Within r2SCAN meta-GGA, TiFeIrGa (F-43m) (at 300 K) is found to have a cubic forces at classical thermal displacements percent of harmonic of 12, a four phonon percent of heat carrying phonons scattering of 4 and a tunnelling percent of conductivity of 1.
NaGaGe2O6 clinopyroxene (at 600 K) was studied in r2SCAN meta-GGA, where its cubic forces at classical thermal displacements percent of harmonic equals 21, its four phonon percent of heat carrying phonons scattering equals 24 and its tunnelling percent of conductivity equals 36.
CaRu2O6 (Pnma) (at 300 K) was studied in r2SCAN meta-GGA, where its cubic forces at classical thermal displacements percent of harmonic equals 16, its four phonon percent of heat carrying phonons scattering equals 3 and its tunnelling percent of conductivity equals 7.
BeAl2S4 (I-42m) (at 600 K) was studied in r2SCAN meta-GGA, where its cubic forces at classical thermal displacements percent of harmonic equals 22, its four phonon percent of heat carrying phonons scattering equals 10 and its tunnelling percent of conductivity equals 2.
Within r2SCAN meta-GGA, yttrium carbodiimide (R-3c) (at 300 K) is found to have a cubic forces at classical thermal displacements percent of harmonic of 15.
TiO2-II (Pbcn) (at 300 K) was studied in r2SCAN meta-GGA, where its cubic forces at classical thermal displacements percent of harmonic equals 14, its four phonon percent of heat carrying phonons scattering equals 6 and its tunnelling percent of conductivity equals 10.
Na2C2O4 (P21/c) (at 300 K) was studied in r2SCAN meta-GGA, where its cubic forces at classical thermal displacements percent of harmonic equals 14.
Within r2SCAN meta-GGA, KScS2 (R-3m) (at 300 K) is found to have a cubic forces at classical thermal displacements percent of harmonic of 19, a four phonon percent of heat carrying phonons scattering of 9 and a tunnelling percent of conductivity of 2.
Within r2SCAN meta-GGA, Ba3Te2O9 (R-3c) (at 300 K) is found to have a cubic forces at classical thermal displacements percent of harmonic of 15, a four phonon percent of heat carrying phonons scattering of 13 and a tunnelling percent of conductivity of 31.
InTaO4 (C2/m) (at 600 K) was studied in r2SCAN meta-GGA, where its cubic forces at classical thermal displacements percent of harmonic equals 20, its four phonon percent of heat carrying phonons scattering equals 13 and its tunnelling percent of conductivity equals 15.
Within r2SCAN meta-GGA, GaAlO3 (Pna21) (at 300 K) is found to have a cubic forces at classical thermal displacements percent of harmonic of 13, a four phonon percent of heat carrying phonons scattering of 10 and a tunnelling percent of conductivity of 17.
Within r2SCAN meta-GGA, LaFeN2 (P3121) (at 300 K) is found to have a cubic forces at classical thermal displacements percent of harmonic of 16, a four phonon percent of heat carrying phonons scattering of 3 and a tunnelling percent of conductivity of 3.
ordered In0.25Ga0.75N (Cm) (at 300 K) was studied in r2SCAN meta-GGA, where its cubic forces at classical thermal displacements percent of harmonic equals 15, its four phonon percent of heat carrying phonons scattering equals 5 and its tunnelling percent of conductivity equals 0.00.
nickel orthotellurate (R3) (at 600 K) was studied in r2SCAN+U, where its cubic forces at classical thermal displacements percent of harmonic equals 20, its four phonon percent of heat carrying phonons scattering equals 7 and its tunnelling percent of conductivity equals 6.
Within r2SCAN+U, ZnCo2SbO6 (P1) (at 600 K) is found to have a cubic forces at classical thermal displacements percent of harmonic of 22, a four phonon percent of heat carrying phonons scattering of 14 and a tunnelling percent of conductivity of 17.
zinc carbonate (Pnma) (at 300 K) was studied in r2SCAN meta-GGA, where its cubic forces at classical thermal displacements percent of harmonic equals 13, its four phonon percent of heat carrying phonons scattering equals 8 and its tunnelling percent of conductivity equals 14.
Within r2SCAN meta-GGA, Sr2Fe3O3S2 (Pbam) (at 300 K) is found to have a cubic forces at classical thermal displacements percent of harmonic of 20, a four phonon percent of heat carrying phonons scattering of 23 and a tunnelling percent of conductivity of 27.
Within r2SCAN meta-GGA, Ca2Zr3O8 (C2/m) (at 300 K) is found to have a cubic forces at classical thermal displacements percent of harmonic of 15, a four phonon percent of heat carrying phonons scattering of 4 and a tunnelling percent of conductivity of 6.
potassium tetratitanate (C2/m) (at 600 K) was studied in r2SCAN meta-GGA, where its cubic forces at classical thermal displacements percent of harmonic equals 21, its four phonon percent of heat carrying phonons scattering equals 18 and its tunnelling percent of conductivity equals 48.
Within r2SCAN meta-GGA, Ba2GaNbO6 (Fm-3m) (at 300 K) is found to have a cubic forces at classical thermal displacements percent of harmonic of 14, a four phonon percent of heat carrying phonons scattering of 6 and a tunnelling percent of conductivity of 7.
ThWO4(TeO3) (P21/c) (at 300 K) was studied in r2SCAN meta-GGA, where its cubic forces at classical thermal displacements percent of harmonic equals 13, its four phonon percent of heat carrying phonons scattering equals 9 and its tunnelling percent of conductivity equals 24.
CoGa3 (P42/mnm) (at 600 K) was studied in r2SCAN meta-GGA, where its cubic forces at classical thermal displacements percent of harmonic equals 25, its four phonon percent of heat carrying phonons scattering equals 24 and its tunnelling percent of conductivity equals 35.
Cs2ZrCl6 (Fm-3m) (at 300 K) was studied in r2SCAN+rVV10, where its cubic forces at classical thermal displacements percent of harmonic equals 23, its four phonon percent of heat carrying phonons scattering equals 16 and its tunnelling percent of conductivity equals 18.
Within r2SCAN meta-GGA, Y2TeO6 (P21/c) (at 300 K) is found to have a cubic forces at classical thermal displacements percent of harmonic of 14, a four phonon percent of heat carrying phonons scattering of 9 and a tunnelling percent of conductivity of 7.